First-principles data

amorphous (ZnO)0.845(In2O3)0.07(MgO)0.086 by r²SCAN with HSE06's shift (remark: a learned potential made the glass) → n (λ = 633 nm) 2.078
Al3Ni2V [P4/mmm, No. 123] by DFT-r2SCAN → Drude plasma energy ħΩ_p 3.64 eV, rms band velocity at the Fermi level 4.51 ×10⁵ m/s, bulk resistivity × electron mean free path 17.6 ×10⁻¹⁶ Ω m², plasma frequency along the direction where it is lowest 2.77 eV, maximum plasma frequency 4.01 eV, ρ0λ along the best axis 14.2 ×10⁻¹⁶ Ω m²
amorphous Zr18.18Al18.18O63.64 (at.%), B_i center by DFT-HSE06 (remark: this method missed its lab check; a learned potential made the glass; only 3 of 6 sites gave a value) → standard deviation of the site distribution of vertical levels for the +2 to +3 transition, referenced to the valence band top 0.30 eV
Zn4La3Ca [P4/mmm, No. 123] by DFT-r2SCAN → CIELAB lightness 83, CIELAB red-green coordinate a* -4, color parameter b* -2, C*ab 4
VW3Mo2 [Cmmm] by DFT-r2SCAN → orbital-resolved DOS at EF for V 3d (eV⁻¹ per V atom) 0.62, orbital-resolved DOS at EF for W 5d (eV⁻¹ per W atom) 0.30, orbital-resolved DOS at EF for Mo 4d (eV⁻¹ per Mo atom) 0.36
CuRh6Ti5 [Immm, No. 71] by DFT-r2SCAN → magnetic moment per atom 0.00 μB/atom
Cd2KCs2Br7 [I4/mmm, No. 139] by r²SCAN+rVV10 → effective mass of holes in the a–b plane 2.2 m_0
Mn2CuO5 [C2/c, No. 15] by r²SCAN+U → principal EFG component Vzz at the Cu site 9.21 ×10²¹ V/m², quadrupole asymmetry parameter for copper 0.87, abs(CQ) for Cu 49.0 MHz, highest NQR transition frequency for Cu 27.4 MHz, principal EFG component Vzz at the Mn site 1.19 ×10²¹ V/m², quadrupole asymmetry parameter for manganese 0.29
Nb3MgSe6 [P6_322, No. 182] by DFT-r2SCAN → imaginary part of the dielectric constant due to interband transitions at 0.5 eV 0.33, imaginary part of the dielectric constant due to interband transitions at 0.75 eV 0.01, imaginary part of the dielectric constant due to interband transitions at 1 eV 0.01, imaginary part of the dielectric constant due to interband transitions at 1.25 eV 0.16, imaginary part of the dielectric constant due to interband transitions at 1.5 eV 0.31, imaginary part of the dielectric constant due to interband transitions at 2 eV 8.2
MgCoCr4O8 [I-4m2] by r²SCAN+U → √⟨u_c²⟩ of Mg at 298 K 0.070 angstrom, rms displacement of Mg perpendicular to c at 298 K 0.068 angstrom, √⟨u_c²⟩ of Co at 298 K 0.067 angstrom, rms displacement of Co perpendicular to c at 298 K 0.067 angstrom, √⟨u_c²⟩ of Cr at 298 K 0.058 angstrom, rms displacement of Cr perpendicular to c at 298 K 0.057 angstrom
Mg5Pd [P4/mmm] by DFT-r2SCAN → cell volume per atom 20.1 Å3/atom
MoMnSc2O6 [R3, No. 146] by BEEF-vdW → magnetic moment per atom 0.70 μB/atom
Cu3ThLaBaSb4 [P1, No. 1] by r²SCAN+rVV10 → crystal density 8.06 g cm⁻³, signed distance to the hull of all other phases (positive above) 29 meV/atom, crystal binding energy relative to isolated atoms 4.46 eV per atom
MnCd2I6 [P-31m, No. 162] by DFT-HSE06 → maximum absolute site-projected moment within Mn spheres 4.63 μ_B
Sr3ZnSn2 [Pnma] by DFT-r2SCAN → first-neighbor distance r(Zn–Sn) 2.76 angstrom, first-neighbor distance r(Sr–Zn) 3.30 angstrom
caesium carbonate [P2_1/c, No. 14] by DFT-r2SCAN → O a-axis RMS displacement at 298 K 0.204 angstrom, b-axis RMS displacement of O at 298 K 0.170 angstrom, √⟨u_c²⟩ of O at 298 K 0.242 angstrom
Cu(111) (Fm-3m)/PrBr3(10-10) (P6_3/m) by r²SCAN+rVV10 (remark: this method failed a lab check: work of separation) → work per unit area to separate the interface into two free surfaces 0.316 J/m²
Hf3CN2 [Immm, No. 71] by DFT-r2SCAN → imaginary part of the dielectric constant due to interband transitions at 0.5 eV 49, imaginary part of the dielectric constant due to interband transitions at 0.75 eV 11, imaginary part of the dielectric constant due to interband transitions at 1 eV 10, imaginary part of the dielectric constant due to interband transitions at 1.25 eV 7.7, imaginary part of the dielectric constant due to interband transitions at 1.5 eV 3.4, imaginary part of the dielectric constant due to interband transitions at 2 eV 1.9
YCe3O [Pm-3m, No. 221], pressure: 0.5 GPa by DFT-r2SCAN → density of states within about 0.2 eV of the Fermi energy 1.770 states/eV per atom
MoC(10-10) (P-6m2)/BaTiO3(100) (P4mm) by r²SCAN+rVV10 (remark: this method failed a lab check: work of separation) → work per unit area to separate the interface into two free surfaces 1.39 J/m²
Na3Li3In2F12 [Ia-3d] by r²SCAN shifted to the HSE06 gap → direct optical absorption onset E_onset at 10 μm⁻¹ 8.28 eV, direct contribution to the absorption coefficient at 589 nm 0.00 per μm, theoretical maximum power conversion efficiency of a 0.5 μm thick solar cell from direct absorption 0.0 %
Ti4Zr3As4 [Immm, No. 71], Ge_As center (8-fold site), dopant: Ge, 8.33% by DFT-PBEsol → density of states within about 0.4 eV of the Fermi energy 0.696 states/eV per atom
barium antimonate [P-31m, No. 162] by G0W0 from r²SCAN (with r²SCAN's spin-orbit coupling added) → computed G0W0+SOC direct band gap 5.76 eV, computed ΔEg (direct minus fundamental, SOC-corrected G0W0) 0.11 eV
titanium diantimonide [Pnma, No. 62] by DFT-r2SCAN → mean ε2 over 800–2500 nm (interband only, no Drude term) 30